Computed values

Formula, Space group, Theory, Result
NaAlF4, Cmcm, DFT (r2SCAN), electric field gradient Vzz at Na 0.95 ×10²¹ V/m²; quadrupole asymmetry parameter for sodium 0.70; modulus of the sodium nuclear quadrupole coupling e²Qq/h 2.38 MHz; highest pure quadrupole resonance frequency of sodium 1.29 MHz; electric field gradient Vzz at Al 0.96 ×10²¹ V/m²; quadrupole asymmetry parameter for aluminum 0.18
trigonal MgCuNaF₆, P312, DFT (r2SCAN), electric field gradient Vzz at F 11.8 ×10²¹ V/m²; quadrupole asymmetry parameter for fluorine 0.42
hexagonal Cu₃Pd₂Sr, P6/mmm, DFT (r2SCAN), electric field gradient Vzz at Sr 8.23 ×10²¹ V/m²; quadrupole asymmetry parameter for strontium 0.00; modulus of the strontium nuclear quadrupole coupling e²Qq/h 60.7 MHz; highest pure quadrupole resonance frequency of strontium 10.1 MHz; electric field gradient Vzz at Pd -6.04 ×10²¹ V/m²; quadrupole asymmetry parameter for palladium 0.00
trigonal W₃CsCl₉, P3̄, r²SCAN+U+rVV10, electric field gradient Vzz at Cs 2.42 ×10²¹ V/m²; quadrupole asymmetry parameter for cesium 0.20; modulus of the cesium nuclear quadrupole coupling e²Qq/h 0.200 MHz; highest pure quadrupole resonance frequency of cesium 0.043 MHz; electric field gradient Vzz at W 11.7 ×10²¹ V/m²; quadrupole asymmetry parameter for tungsten 0.79
Mg2TcN3, P-1, DFT (r2SCAN), electric field gradient Vzz at Tc -7.59 ×10²¹ V/m²; quadrupole asymmetry parameter for technetium 0.28; modulus of the technetium nuclear quadrupole coupling e²Qq/h 23.7 MHz; highest pure quadrupole resonance frequency of technetium 3.92 MHz
monoclinic UKSiO₅, C2/c, r²SCAN+U, electric field gradient Vzz at K -3.43 ×10²¹ V/m²; quadrupole asymmetry parameter for potassium 0.93; modulus of the potassium nuclear quadrupole coupling e²Qq/h 5.00 MHz; highest pure quadrupole resonance frequency of potassium 2.84 MHz; electric field gradient Vzz at Si -0.57 ×10²¹ V/m²; quadrupole asymmetry parameter for silicon 0.40
orthorhombic Rh₅Sc₂Sb, Pbam, DFT (r2SCAN), electric field gradient Vzz at Sc -0.97 ×10²¹ V/m²; quadrupole asymmetry parameter for scandium 0.31; modulus of the scandium nuclear quadrupole coupling e²Qq/h 5.14 MHz; highest pure quadrupole resonance frequency of scandium 1.09 MHz; electric field gradient Vzz at Sb -6.43 ×10²¹ V/m²; quadrupole asymmetry parameter for antimony 0.85
CaRhGe2, Immm, DFT (r2SCAN), electric field gradient Vzz at Rh -6.78 ×10²¹ V/m²; quadrupole asymmetry parameter for rhodium 0.36
Ba2Nb5O9, P4/mmm, DFT (r2SCAN), electric field gradient Vzz at Ba -0.57 ×10²¹ V/m²; quadrupole asymmetry parameter for barium 0.00; modulus of the barium nuclear quadrupole coupling e²Qq/h 3.27 MHz; highest pure quadrupole resonance frequency of barium 1.63 MHz
trigonal Ge₂As₂Te₅, P3̄m1, r²SCAN+rVV10, electric field gradient Vzz at Ge 0.54 ×10²¹ V/m²; quadrupole asymmetry parameter for germanium 0.00; modulus of the germanium nuclear quadrupole coupling e²Qq/h 2.55 MHz; highest pure quadrupole resonance frequency of germanium 0.425 MHz; electric field gradient Vzz at As -0.30 ×10²¹ V/m²; quadrupole asymmetry parameter for arsenic 0.00
tetragonal CuTmAs₂, P4/nmm, DFT (r2SCAN), electric field gradient Vzz at Cu 1.00 ×10²¹ V/m²; quadrupole asymmetry parameter for copper 0.00; modulus of the copper nuclear quadrupole coupling e²Qq/h 5.33 MHz; highest pure quadrupole resonance frequency of copper 2.66 MHz
MgZr6Bi2, P-62m, DFT (r2SCAN), electric field gradient Vzz at Mg -0.55 ×10²¹ V/m²; quadrupole asymmetry parameter for magnesium 0.00; modulus of the magnesium nuclear quadrupole coupling e²Qq/h 2.65 MHz; highest pure quadrupole resonance frequency of magnesium 0.794 MHz; electric field gradient Vzz at Bi 12.5 ×10²¹ V/m²; quadrupole asymmetry parameter for bismuth 0.00
MnCu6Au12, R-3, DFT (r2SCAN), electric field gradient Vzz at Mn 0.57 ×10²¹ V/m²; quadrupole asymmetry parameter for manganese 0.12; modulus of the manganese nuclear quadrupole coupling e²Qq/h 4.58 MHz; highest pure quadrupole resonance frequency of manganese 1.37 MHz
tetragonal Ga₂ZnMgSr, I4̄m2, DFT (r2SCAN), electric field gradient Vzz at Sr 3.46 ×10²¹ V/m²; quadrupole asymmetry parameter for strontium 0.00; modulus of the strontium nuclear quadrupole coupling e²Qq/h 25.5 MHz; highest pure quadrupole resonance frequency of strontium 4.25 MHz; electric field gradient Vzz at Mg -0.67 ×10²¹ V/m²; quadrupole asymmetry parameter for magnesium 0.00
tetragonal In₂Cu₂PtPdTi₂, P4̄m2, DFT (r2SCAN), electric field gradient Vzz at Ti -0.87 ×10²¹ V/m²; quadrupole asymmetry parameter for titanium 0.82; modulus of the titanium nuclear quadrupole coupling e²Qq/h 5.22 MHz; highest pure quadrupole resonance frequency of titanium 1.04 MHz; electric field gradient Vzz at Pd 0.19 ×10²¹ V/m²; quadrupole asymmetry parameter for palladium 0.00
triclinic C₂₀H₁₈B₂N₂O₁₂, P1̄, r²SCAN+rVV10, electric field gradient Vzz at B 2.96 ×10²¹ V/m²; quadrupole asymmetry parameter for boron 0.22; modulus of the boron nuclear quadrupole coupling e²Qq/h 2.90 MHz; highest pure quadrupole resonance frequency of boron 1.46 MHz; electric field gradient Vzz at N 1.95 ×10²¹ V/m²; quadrupole asymmetry parameter for nitrogen 0.28